Computed values

AgCrF5 (Immm, No. 71), no spin; r²SCAN (remark: doubtful: it includes the strain energy of another functional's geometry); energy referenced to the state obtained from a ferromagnetic (FM) initial guess 1534 meV per Cr atom